Computed values

Gd2VO4(AsO4) [I-4m2, tetragonal] | r²SCAN | rms vibrational amplitude of gadolinium along a single axis at T = 0 K 0.031 angstrom | rms vibrational amplitude of vanadium along a single axis at T = 0 K 0.036 angstrom | rms vibrational amplitude of arsenic along a single axis at T = 0 K 0.034 angstrom | rms vibrational amplitude of oxygen along a single axis at T = 0 K 0.060 angstrom
scandium zirconium zinc nitride ScZr2ZnN [P4/mmm, tetragonal] | PET-OMat-S (machine-learned potential) | lowest zone-center optical phonon frequency (negative if imaginary) 128.8 cm⁻¹
iron aluminum oxide FeAl3O6 [P-6m2, hexagonal] | r2SCAN+rVV10 | D_calc 4.09 g/cm3 | E_hull (compound itself excluded from the hull) 172 meV per atom | cohesive energy E_c 6.11 eV per atom
sodium platinum selenide Na2PtSe2 [Cmc2_1, orthorhombic] | r²SCAN | formation energy relative to the convex hull 0.0 meV per atom | cohesive energy E_c 3.55 eV per atom | D_calc 5.88 g/cm3 | heat of formation with spin-orbit effects included -0.952 eV per atom
Bi3SbSe6 [P2_1/m, monoclinic] | r2SCAN+rVV10 shifted to the HSE06 gap | n_∞ 3.86 | ε_∞ 14.9 | refractive index at 589 nm 5.06 | optical birefringence (λ → ∞) 0.360 | birefringence at a wavelength of 589 nm 0.985 | threshold energy for direct absorption of 1 per micrometer 1.30 eV
strontium scandium tungsten oxide Sr2ScWO6 [P-1, triclinic] | r2SCAN+U | number of 3d electrons per scandium atom in filled states 1.3 | barycentre of the filled part of the Sc 3d band referenced to the valence band edge E_v -4.77 eV | number of 5d electrons per tungsten atom in filled states 3.3 | barycentre of the filled part of the W 5d band referenced to the valence band edge E_v -5.46 eV | number of 2p electrons per oxygen atom in filled states 5.1 | barycentre of the filled part of the O 2p band referenced to the valence band edge E_v -4.26 eV
barium copper platinum oxide Ba2Cu2PtO6 [R-3m, rhombohedral] | r2SCAN shifted to the HSE06 gap | theoretical absorption edge offset above E_g 0.11 eV | threshold energy for direct absorption of 10 per micrometer 2.32 eV | absorption coefficient at 589 nm from direct transitions 0.00 per μm | limiting efficiency of a 0.5-micrometre-thick solar cell based on the direct absorption spectrum 17.2 %
Au(100)/YSF(0001) interface, lattice match 4 | r2SCAN+rVV10 | minimum interfacial distance 2.45 angstrom | interfacial dipole -1.31 eV
CsIF6 [R-3] | PET-MAD-S 1.6 (machine-learned potential) | compression modulus 14 GPa
CsTl2UCl6 [R3] | r2SCAN+U | energy separation to the next valence band of the same spin 0.00 eV | magnitude of the VBM offset between spin channels 2.44 eV
SiN [Pnnm, orthorhombic] | r²SCAN | D_calc 2.80 g/cm3 | cohesive energy E_c 5.71 eV per atom; vs measured: SiN (phase not stated): density 3.17 g/cm³ (silicocyanogen, (Si2N2)x)
manganese zirconium tantalum oxide MnZr2TaO8 [C2/m, monoclinic] | r2SCAN+U | ΔH_f -3.22 eV per atom